DFT results

Crystal; Space group; Case; Theory; Result
MgZn3F8; Cm; (010) surface, ending in MgZn3F8 over MgZn3F8; r2SCAN; "outer atoms move out from slab middle (Mg) -0.10 Å; outer atoms move out from slab middle (Zn) -0.05 Å"
orthorhombic SrCu2S2; Pnma; (210) surface plane, top layer Cu, then Cu and Sr; r2SCAN; outer atoms move out from slab middle (Cu) -0.60 Å